{"compound": "NaCaPbInSe4", "space_group": "C2/c", "method": "DFT-r2SCAN", "density [g/cc]": 5.58, "decomposition energy ΔE_d (compound minus competing phases) [meV per atom]": 59, "cohesive energy per atom [eV/atom]": 3.51}